Q: What does r²SCAN+rVV10 give for Na3O(N3) (P4/mbm)?
A: The cell volume (14 atoms) is 194.3 Å³.